Computed values

According to DFT (PBEsol), tetragonal As1 Ba1 Fe2 Sb1 [I4mm] has a lowest optical phonon at the zone centre (negative if imaginary) of 96.27 cm⁻¹.
At the r2SCAN shifted to the HSE06 gap level, orthorhombic N2 O6 Sr1 [Fdd2] shows a refractive index at 589 nm (along a) of 1.72, a refractive index at 589 nm (along b) of 1.70 and a refractive index at 589 nm (along c) of 1.51. Experiment gives N2 O6 Sr1 (Pa-3) a refractive index of 1.586 (single crystal, at 589 nm). Experiment gives N2 O6 Sr1 (cubic, Pa-3) a refractive index of 1.567 (at 589 nm).
At the DFT (r2SCAN) level, monoclinic N2 O3 Zr3 [Cm] (at 300 K) shows a frequency below which heat is carried (50%) of 70 cm-1 and a frequency below which heat is carried (90%) of 205 cm-1.
According to HSE06 with spin–orbit coupling, electrons in Zn5SeS4 [I-4m2] has a Seebeck coefficient at 900 K (doping 1e+18 per cm³) of -426 μV/K, a Seebeck coefficient at 900 K (doping 1e+19 per cm³) of -234 μV/K and a Seebeck coefficient at 900 K (doping 1e+20 per cm³) of -85 μV/K.
At the DFT (r2SCAN) level, rhombohedral Cr1 Cs2 O12 Te3 [R-3m] shows a quadrupole coupling size (Cr) of 26.4 MHz, a highest NQR line (Cr) of 14.1 MHz, a field gradient Vzz (Te) of -22.0 ×10²¹ V/m² and a field gradient's asymmetry (Te) of 0.15.
According to DFT (r2SCAN), tetragonal Mn1 P2 Ru1 Y1 [I-4m2] has a magnetic moment of 0.00 μB per atom.
According to r2SCAN+rVV10, orthorhombic BaAuCmSe3 [Cmcm] has an energy above hull of 0.0 meV/atom, a cohesive energy of 4.75 eV/atom, a density of 8.39 g/cm³, a net moment of 0.00 μB per formula unit and a formation energy with spin-orbit coupling of -1.685 eV/atom.
At the DFT (r2SCAN) level, orthorhombic P1 Sc2 Zn1 [Amm2] shows a wavelength (dip in reflectance) of 610 nm and a reflectance (dip in reflectance) of 33 %.
According to DFT (r2SCAN), a neutral N vacancy in HfZrN2 [Pmmn] (32-atom cell) has a mean outward shift of the defect site's first shell of neighbours of 0.035 Å and a largest shift of a host atom of 0.072 Å.
At the DFT (r2SCAN) level, monoclinic Cr1 N6 Ti5 [C2/m] (remark: metallic, and in good metals electrons carry most of the heat) shows a bulk over shear modulus of 1.46, a longitudinal sound speed of 10.0 km/s, a transverse sound speed of 5.98 km/s, a mean sound speed of 6.62 km/s, a Debye temperature of 935 K and a minimum lattice thermal conductivity of 2.7 W/(m K).
According to r2SCAN+U shifted to the HSE06 gap, Nd2NiO4 [P42/ncm] has a refractive index at long wavelengths of 2.12, an electronic permittivity of 4.48, a refractive index at 589 nm of 2.16, a birefringence at long wavelengths of 0.067, a birefringence at 589 nm of 0.069 and a Abbe number of 33.
According to r2SCAN, against HSE06's band edges, a Cu interstitial (Cu_i) in orthorhombic Al1 O6 Y3 [Cmc2_1] has a defect's donor level, below the conduction-band bottom of 1.36 eV, a defect's deepest level, from the nearer band edge of 1.80 eV and a defect's acceptor level, above the valence-band top of 4.91 eV.
At the optB88-vdW level, tetragonal Ag1 Cu1 Ni1 Ta1 [I-4m2] (on the lattice of TaRhNiCu) shows a magnetic moment of 0.00 μB per atom.
At the DFT (r2SCAN) level, trigonal Cu1 Lu1 S2 [P3m1] (at 600 K) shows a cubic forces at classical thermal displacements percent of harmonic of 30, a four phonon percent of heat carrying phonons scattering of 24 and a tunnelling percent of conductivity of 6.
At the hybrid DFT (HSE06) level, rhombohedral Ni2 O6 Sb1 Tl1 [R3] shows a sizes of the largest moments within atomic spheres (Ni) of 1.71 μB.
At the r2SCAN+rVV10 level, tetragonal Bi2 Cd1 Li2 Mg1 [P-4m2] shows an energy above hull of 5 meV/atom, a cohesive energy of 2.33 eV/atom, a density of 6.05 g/cm³ and a formation energy with spin-orbit coupling of -0.397 eV/atom.
At the DFT (r2SCAN) level, a pair of Ga_Sc and Sc_Ga antisite defects in orthorhombic Ga1 Sc1 [Cmcm] (charge: 0) shows an energy to exchange two nearby atoms of 4.28 eV.
At the hybrid DFT (HSE06) level, a neutral C monovacancy (VC) (next to 4 Hf and 2 Zr) in cubic ordered Hf0.75Zr0.25C [Pm-3m] (32-atom cell, from the pure elements) (remark: doubtful: it includes the strain energy of another functional's geometry) shows a formation energy of 1.19 eV.
At the r2SCAN with HSE06 band edges level, substitutional F on the O site (FO) in tetragonal As1 Ca4 O1 P1 [I4mm] shows a transition level above valence band (+1/0) of 2.02 eV and a transition level below conduction band (+1/0) of 0.01 eV.
According to r2SCAN+rVV10 with HSE06 band edges, Zn on the Te site (ZnTe) in cubic ordered Mg0.75Zn0.25Te [P-43m] (remark: further charges may be stable) has a zero phonon line (electron capture at charge +1) of 1.42 eV, a relaxation energy (electron capture at charge +1) of 0.59 eV, a mean phonon energy (electron capture at charge +1) of 17 meV, a classical barrier to nonradiative capture (electron capture at charge +1) of 0.30 eV, an emission peak if radiative (electron capture at charge +1) of 0.83 eV and an emission width at 300 K (electron capture at charge +1) of 0.42 eV.
At the r2SCAN with HSE06 band edges level, N on O's site in MgAl2O4 spinel [Fd-3m] (in the growth that favours it most) shows a formation energy with Fermi level at valence band top (charge +3) of -0.59 eV, a formation energy with Fermi level at valence band top (charge +2) of 0.19 eV, a formation energy with Fermi level at valence band top (charge +1) of 1.30 eV, a formation energy with Fermi level at valence band top (charge 0) of 2.93 eV and a formation energy with Fermi level at valence band top (charge -1) of 5.83 eV.
According to hybrid DFT (HSE06), rhombohedral Cr2 Ge1 S6 V1 [R3] has a calculated least direct gap of 1.12 eV.
According to DFT (r2SCAN), MgCrNi6 [P4/mmm] has a states at the Fermi level of 0.96 per eV per atom.
At the DFT (r2SCAN) level, the (10-1) surface of Zr6C2O3N [C2/m] (ending in Zr6C2O3N over Zr6C2O3N) shows a work function of 2.10 eV.